Calculations on intermetallic MgAg8Au2 (C2/m) with r²SCAN yield an ε1 at 633 nm of -18 and an absorptive part ε2 of the complex permittivity for 633 nm light of 2.7.
Calculations on BaAs (P-6m2) with r²SCAN+rVV10 yield a convex hull distance ΔE_hull of 49 meV per atom, an energy of cohesion of 3.90 eV per atom and a mass per unit volume of 4.92 g/cm3.
Calculations on intermetallic Ca3MgAg (P21/m) with r²SCAN yield an interband contribution to ε2 at 3 eV of 2.1 and an interband contribution to ε2 at 5 eV of 3.1.
With r²SCAN, we obtain for NiPSe (P213) an EFG Vzz (Se) of 13.7 ×10²¹ V/m² and an EFG asymmetry parameter η at the Se site of 0.00.
Calculations on ZrSbS4 (C2/m) with r²SCAN+rVV10 (remark: metallic, and in good metals electrons carry most of the heat) yield a Pugh's ratio B/G of 1.61, a longitudinal speed of sound of 3.98 km/s, a transverse elastic wave velocity vt of 2.32 km/s, an average acoustic velocity of 2.58 km/s, a Debye temperature θD of 268 K and a κL,min of 0.59 W/mK.
Calculations on ScHf2ZrAs4 (scandium hafnium zirconium arsenide) (P2/m) with r²SCAN yield a normalized first moment of the occupied As 4s projected density of states about EF of -12.06 eV, a number of 4p electrons per arsenic atom in filled states of 3.9 and a normalized first moment of the occupied As 4p projected density of states about EF of -4.08 eV.
With r²SCAN, we obtain for Ca2ZnSb2 (calcium zinc antimonide) (C2/m) (-1% biaxial strain in the (010) plane) a cell parameter a of 12.15 Å, a unit cell dimension b of 4.405 Å, a c of 11.70 Å, a mass per unit volume of 4.782 g/cm3, a ⟨dNN⟩ of 2.861 Å and a shortest Zn–neighbor distance in the first coordination shell of 2.681 Å.
With r²SCAN, we obtain for intermetallic RhIn3 (P42/mnm) a mean Bader charge on rhodium atoms of -0.91 e and a mean Bader charge on indium atoms of 0.30 e.
With BEEF-vdW, we obtain for monoclinic Ba2TiO4 a calculated band gap Eg of 4.37 eV.
With r²SCAN, we obtain for Ca4IrAg (C2/c) a minimum Ca–Ir interatomic distance of 2.90 Å and a minimum Ca–Ag interatomic distance of 3.14 Å.
Calculations on Mn4P6N12S (I-43m) with r²SCAN yield a 11 component of the elastic stiffness tensor in Voigt notation of 221 GPa, a 12 component of the elastic stiffness tensor in Voigt notation of 119 GPa and a 44 component of the elastic stiffness tensor in Voigt notation of 86.4 GPa.
Calculations on substitutional Si on the Al site (Si_Al) in Ag2GaAlTe4 (silver gallium aluminum telluride) (I-4) with r²SCAN+rVV10 with HSE06 band edges (remark: further charges may be stable) yield a ZPL position for hole capture by a center of charge -1 of 1.15 eV, a Franck–Condon relaxation energy on hole trapping by the -1 charge state of 0.65 eV, a luminescence band maximum for radiative capture of a hole by the defect with charge -1 of 0.50 eV and a full width at half maximum of the emission band at 300 K for hole capture at charge -1 of 0.43 eV.
Calculations on a (101)-oriented surface of Ti4SiBi2 (I4/mcm) (11.1 Å film) with optB88-vdW yield a density of states within about 0.2 eV of the Fermi energy of 1.075 states/eV per atom.
With r²SCAN+rVV10, we obtain for tantalum pentoxide (100) covered by magnesium(0001) (remark: this method failed its lab check) a reversible work per unit area to separate the interface into two free surfaces of 0.92 J/m2, a work of adhesion Wad (at most 2γ_metal) of 0.92 J/m2 and a wetting angle of 67 deg.
With r²SCAN+rVV10, we obtain for AsS5Cl (P1) an EFG Vzz (As) of -22.4 ×10²¹ V/m², an EFG asymmetry parameter η at the As site of 0.70, a magnitude of the As quadrupole coupling constant of 169 MHz, a highest nuclear quadrupole resonance frequency of arsenic of 91.1 MHz, an EFG Vzz (Cl) of 25.7 ×10²¹ V/m² and an EFG asymmetry parameter η at the Cl site of 0.02.
Calculations on kesterite-type Cu2ZnSiSe4 with HSE yield an ion-clamped dielectric constant of 7.23, a refraction index of 2.69, a Δn of 0.000, an electronic zero-frequency reflectivity R(0) of 0.210 and an electronic part of the polarisability (αel) of 27.3 Å³ per formula unit.